Computed values

At the HSE06 hybrid DFT level, Mo6Ta (space group Fmmm) shows a conventional cell volume (Z = 4) of 440.9 Å³.
At the r2SCAN meta-GGA level, CrMo2W (space group P4/mmm) shows a conventional cell volume (Z = 1) of 59.02 Å³.
According to r2SCAN meta-GGA, EuH3Ni2Pt3 (space group P6mm) has a conventional cell volume of 109.7 Å³ and a number of atoms in the cell of 9.
According to SevenNet-l3i5 (machine-learned potential), HfN3Zr2 (space group I4/mmm) has a conventional cell volume (Z = 2) of 144.9 Å³.
According to r2SCAN meta-GGA, CePPt5 (space group P4/mmm) has a conventional cell volume of 118.0 Å³ and a number of atoms in the cell of 7.
According to r2SCAN-L, beta-molybdenum digermanide has a conventional cell volume of 91.89 Å³ and a number of atoms in the cell of 6.
At the DFT-LDA level, CGe2PbSi2 (space group Cm) shows a conventional cell volume of 232.0 Å³ and a number of atoms in the cell of 12.
According to SCAN, full-Heusler GeRu2Ti has a conventional cell volume (16 atoms) of 217.8 Å³ and a volume per atom of 13.61 Å³.
According to DFT (PBEsol), beta-bismuth trifluoride has a conventional cell volume of 223.0 Å³ and a number of atoms in the cell of 16.
At the RPBE level, rock-salt chromium nitride (remark: not the ground state) shows a conventional cell volume (8 atoms) of 73.98 Å³ and a volume per atom of 9.247 Å³.
According to PBE+D3(BJ), ReS2Se2W (space group P3m1) has a conventional cell volume (Z = 1) of 110.0 Å³ and a volume per atom of 18.33 Å³.
According to r2SCAN meta-GGA, ZrRuCoAl (space group F-43m) has a conventional cell volume of 232.4 Å³, a number of atoms in the cell of 16 and a volume per atom of 14.52 Å³.
According to r2SCAN meta-GGA, GeLiRhTi (space group F-43m) has a conventional cell volume (16 atoms) of 218.0 Å³.
According to DFT (PBEsol), Al5Ba4GaMoO16 (space group I-4m2) has a conventional cell volume of 911.5 Å³ and a number of atoms in the cell of 54.
At the DFT (PBEsol) level, NSc3Sn (space group Pm-3m) shows a conventional cell volume (Z = 1) of 85.45 Å³ and a volume per atom of 17.09 Å³.
At the r2SCAN meta-GGA level, GeLa3Zn (space group P-1) shows a conventional cell volume (Z = 2) of 299.2 Å³.